Simulation summary

According to r2SCAN + spin-orbit coupling, electrons in K2MgCl4 [I4/mmm] has a Seebeck coefficient at 600 K (doping 1e+18 per cm³) of -473 μV/K, a Seebeck coefficient at 600 K (doping 1e+19 per cm³) of -278 μV/K and a Seebeck coefficient at 600 K (doping 1e+20 per cm³) of -110 μV/K. At the HSE06 + spin-orbit coupling level, electrons in BiScS3 [R3c] shows a Seebeck coefficient at 600 K (doping 1e+18 per cm³) of -606 μV/K, a Seebeck coefficient at 600 K (doping 1e+19 per cm³) of -409 μV/K, a Seebeck coefficient at 600 K (doping 1e+20 per cm³) of -218 μV/K and a Seebeck coefficient at 600 K (doping 1e+21 per cm³) of -75 μV/K. At the r2SCAN + spin-orbit coupling level, holes in Ba2Pb [Pnma] (remark: The undoped crystal's own electrons and holes change the coefficient by 10 μV/K or more up to 10¹⁸ per cm³ at 300 K, up to 10¹⁹ at 600 K and up to 10²⁰ at 900 K, and the second set's often at heavier doping and lower temperature too. Those values, of which some even have their sign reversed, hang on the gap, and on giving electrons and holes the same relaxation time. r2SCAN usually makes a gap too narrow) shows a Seebeck coefficient at 600 K (doping 1e+18 per cm³) of -44 μV/K, a Seebeck coefficient at 600 K (doping 1e+19 per cm³) of 119 μV/K, a Seebeck coefficient at 600 K (doping 1e+20 per cm³) of 180 μV/K and a Seebeck coefficient at 600 K (doping 1e+21 per cm³) of 74 μV/K. According to r2SCAN + spin-orbit coupling, p-type carriers in platinum antimonide (Pt3Sb) [I4/mmm] (remark: The undoped crystal's own electrons and holes change the coefficient by 10 μV/K or more up to 10²¹ per cm³ at 300 K, up to 10²¹ at 600 K and up to 10²¹ at 900 K, and the second set's often at heavier doping and lower temperature too. Those values, of which some even have their sign reversed, hang on the overlap, and on giving electrons and holes the same relaxation time. HSE06 gives these bands no gap) has a Seebeck coefficient at 600 K (doping 1e+18 per cm³) of -8 μV/K, a Seebeck coefficient at 600 K (doping 1e+19 per cm³) of -8 μV/K, a Seebeck coefficient at 600 K (doping 1e+20 per cm³) of -8 μV/K and a Seebeck coefficient at 600 K (doping 1e+21 per cm³) of 0 μV/K. According to HSE06 + spin-orbit coupling, p-type carriers in Ag3SbS4 [Pmn21] has a Seebeck coefficient at 600 K (doping 1e+18 per cm³) of 646 μV/K, a Seebeck coefficient at 600 K (doping 1e+19 per cm³) of 450 μV/K, a Seebeck coefficient at 600 K (doping 1e+20 per cm³) of 267 μV/K and a Seebeck coefficient at 600 K (doping 1e+21 per cm³) of 126 μV/K. At the r2SCAN + spin-orbit coupling level, p-type carriers in TeOF2 [P21] shows a Seebeck coefficient at 600 K (doping 1e+18 per cm³) of 740 μV/K, a Seebeck coefficient at 600 K (doping 1e+19 per cm³) of 542 μV/K, a Seebeck coefficient at 600 K (doping 1e+20 per cm³) of 344 μV/K and a Seebeck coefficient at 600 K (doping 1e+21 per cm³) of 155 μV/K. According to HSE06 + spin-orbit coupling, conduction-band electrons in HgSbAs [R3m] has a Seebeck coefficient at 600 K (doping 1e+18 per cm³) of -33 μV/K, a Seebeck coefficient at 600 K (doping 1e+19 per cm³) of -33 μV/K, a Seebeck coefficient at 600 K (doping 1e+20 per cm³) of -35 μV/K and a Seebeck coefficient at 600 K (doping 1e+21 per cm³) of -38 μV/K. At the HSE06 + spin-orbit coupling level, p-type carriers in In2Te5(I) shows a Seebeck coefficient at 600 K (doping 1e+18 per cm³) of 640 μV/K, a Seebeck coefficient at 600 K (doping 1e+19 per cm³) of 442 μV/K, a Seebeck coefficient at 600 K (doping 1e+20 per cm³) of 249 μV/K and a Seebeck coefficient at 600 K (doping 1e+21 per cm³) of 81 μV/K. At the r2SCAN + spin-orbit coupling level, electrons in YAgSe2 [P-421m] shows a Seebeck coefficient at 600 K (doping 1e+18 per cm³) of -482 μV/K, a Seebeck coefficient at 600 K (doping 1e+19 per cm³) of -289 μV/K, a Seebeck coefficient at 600 K (doping 1e+20 per cm³) of -137 μV/K and a Seebeck coefficient at 600 K (doping 1e+21 per cm³) of -96 μV/K. At the r2SCAN + spin-orbit coupling level, p-type carriers in copper indium aluminum sulfide (Cu2InAlS4) [I-42m] (remark: The undoped crystal's own electrons and holes change the coefficient by 10 μV/K or more up to 10¹⁸ per cm³ at 900 K, and the second set's often at heavier doping and lower temperature too. Those values hang on the gap, and on giving electrons and holes the same relaxation time. r2SCAN usually makes a gap too narrow. HSE06 gives these bands a gap of 1.75 eV) shows a Seebeck coefficient at 600 K (doping 1e+18 per cm³) of 707 μV/K, a Seebeck coefficient at 600 K (doping 1e+19 per cm³) of 510 μV/K, a Seebeck coefficient at 600 K (doping 1e+20 per cm³) of 318 μV/K and a Seebeck coefficient at 600 K (doping 1e+21 per cm³) of 157 μV/K. According to HSE06 + spin-orbit coupling, holes in Ge7Si9 [Pm] has a Seebeck coefficient at 600 K (doping 1e+18 per cm³) of 544 μV/K, a Seebeck coefficient at 600 K (doping 1e+19 per cm³) of 349 μV/K, a Seebeck coefficient at 600 K (doping 1e+20 per cm³) of 174 μV/K and a Seebeck coefficient at 600 K (doping 1e+21 per cm³) of 56 μV/K. According to HSE06 + spin-orbit coupling, p-type carriers in tantalum oxide (TaO2) [I41/a] (remark: The holes are so heavy that they may hop rather than move in bands, which the calculation assumes) has a Seebeck coefficient at 600 K (doping 1e+18 per cm³) of 781 μV/K, a Seebeck coefficient at 600 K (doping 1e+19 per cm³) of 583 μV/K, a Seebeck coefficient at 600 K (doping 1e+20 per cm³) of 386 μV/K and a Seebeck coefficient at 600 K (doping 1e+21 per cm³) of 204 μV/K. According to HSE06 + spin-orbit coupling, holes in Sc2TiO5 [Cmc21] has a Seebeck coefficient at 600 K (doping 1e+18 per cm³) of 727 μV/K, a Seebeck coefficient at 600 K (doping 1e+19 per cm³) of 529 μV/K, a Seebeck coefficient at 600 K (doping 1e+20 per cm³) of 334 μV/K and a Seebeck coefficient at 600 K (doping 1e+21 per cm³) of 163 μV/K. At the r2SCAN + spin-orbit coupling level, electrons in YbZnSn [P63mc] (remark: The undoped crystal's own electrons and holes change the coefficient by 10 μV/K or more up to 10²¹ per cm³ at 300 K, up to 10²¹ at 600 K and up to 10²¹ at 900 K, and the second set's often at heavier doping and lower temperature too. Those values hang on the overlap, and on giving electrons and holes the same relaxation time. r2SCAN can close a real gap) shows a Seebeck coefficient at 600 K (doping 1e+18 per cm³) of -68 μV/K, a Seebeck coefficient at 600 K (doping 1e+19 per cm³) of -67 μV/K, a Seebeck coefficient at 600 K (doping 1e+20 per cm³) of -67 μV/K and a Seebeck coefficient at 600 K (doping 1e+21 per cm³) of -60 μV/K. According to HSE06 + spin-orbit coupling, conduction-band electrons in pyrargyrite Ag3SbS3 has a Seebeck coefficient at 600 K (doping 1e+18 per cm³) of -589 μV/K, a Seebeck coefficient at 600 K (doping 1e+19 per cm³) of -392 μV/K, a Seebeck coefficient at 600 K (doping 1e+20 per cm³) of -208 μV/K and a Seebeck coefficient at 600 K (doping 1e+21 per cm³) of -73 μV/K. At the r2SCAN + spin-orbit coupling level, conduction-band electrons in zinc indium oxide (Zn4In2O7) [P63/mmc] shows a Seebeck coefficient at 600 K (doping 1e+18 per cm³) of -376 μV/K and a Seebeck coefficient at 600 K (doping 1e+19 per cm³) of -179 μV/K. According to r2SCAN + spin-orbit coupling, p-type carriers in BaTi4(PO4)6 [R-3] (remark: The holes are so heavy that they may hop rather than move in bands, which the calculation assumes) has a Seebeck coefficient at 600 K (doping 1e+18 per cm³) of 826 μV/K, a Seebeck coefficient at 600 K (doping 1e+19 per cm³) of 628 μV/K, a Seebeck coefficient at 600 K (doping 1e+20 per cm³) of 429 μV/K and a Seebeck coefficient at 600 K (doping 1e+21 per cm³) of 230 μV/K. According to r2SCAN + spin-orbit coupling, p-type carriers in calcium arsenide (Ca2As) [I4/mmm] (remark: The undoped crystal's own electrons and holes change the coefficient by 10 μV/K or more up to 10²¹ per cm³ at 300 K, up to 10²¹ at 600 K and up to 10²¹ at 900 K, and the second set's often at heavier doping and lower temperature too. Those values, of which some even have their sign reversed, hang on the overlap, and on giving electrons and holes the same relaxation time. r2SCAN can close a real gap. HSE06 gives these bands a gap of 0.39 eV) has a Seebeck coefficient at 600 K (doping 1e+18 per cm³) of -25 μV/K, a Seebeck coefficient at 600 K (doping 1e+19 per cm³) of -24 μV/K, a Seebeck coefficient at 600 K (doping 1e+20 per cm³) of -11 μV/K and a Seebeck coefficient at 600 K (doping 1e+21 per cm³) of 62 μV/K. According to r2SCAN + spin-orbit coupling, electrons in La2Zr2O5Se2 [I4/mmm] has a Seebeck coefficient at 600 K (doping 1e+18 per cm³) of -650 μV/K, a Seebeck coefficient at 600 K (doping 1e+19 per cm³) of -451 μV/K, a Seebeck coefficient at 600 K (doping 1e+20 per cm³) of -254 μV/K and a Seebeck coefficient at 600 K (doping 1e+21 per cm³) of -72 μV/K. At the r2SCAN + spin-orbit coupling level, holes in orthorhombic GeS2 [Fdd2] (remark: The holes are so heavy that they may hop rather than move in bands, which the calculation assumes) shows a Seebeck coefficient at 600 K (doping 1e+18 per cm³) of 812 μV/K, a Seebeck coefficient at 600 K (doping 1e+19 per cm³) of 614 μV/K, a Seebeck coefficient at 600 K (doping 1e+20 per cm³) of 416 μV/K and a Seebeck coefficient at 600 K (doping 1e+21 per cm³) of 218 μV/K. According to HSE06 + spin-orbit coupling, conduction-band electrons in Mg2Zn3SeS4 [I-4m2] has a Seebeck coefficient at 600 K (doping 1e+18 per cm³) of -389 μV/K, a Seebeck coefficient at 600 K (doping 1e+19 per cm³) of -200 μV/K and a Seebeck coefficient at 600 K (doping 1e+20 per cm³) of -65 μV/K. At the r2SCAN + spin-orbit coupling level, holes in Ba2CaUO6 [P21/c] shows a Seebeck coefficient at 600 K (doping 1e+18 per cm³) of 784 μV/K, a Seebeck coefficient at 600 K (doping 1e+19 per cm³) of 586 μV/K, a Seebeck coefficient at 600 K (doping 1e+20 per cm³) of 387 μV/K and a Seebeck coefficient at 600 K (doping 1e+21 per cm³) of 185 μV/K. According to HSE06 + spin-orbit coupling, conduction-band electrons in CsCu2ICl2 [P21/m] has a Seebeck coefficient at 600 K (doping 1e+18 per cm³) of -466 μV/K, a Seebeck coefficient at 600 K (doping 1e+19 per cm³) of -271 μV/K and a Seebeck coefficient at 600 K (doping 1e+20 per cm³) of -106 μV/K. According to r2SCAN + spin-orbit coupling, conduction-band electrons in strontium copper tantalum sulfide (SrCuTaS4) [P21/m] has a Seebeck coefficient at 600 K (doping 1e+18 per cm³) of -762 μV/K, a Seebeck coefficient at 600 K (doping 1e+19 per cm³) of -564 μV/K, a Seebeck coefficient at 600 K (doping 1e+20 per cm³) of -366 μV/K and a Seebeck coefficient at 600 K (doping 1e+21 per cm³) of -169 μV/K.